First-principles data

r2SCAN gives wurtzite MgS (P63mc) a Miller's delta of 0.031 pm/V.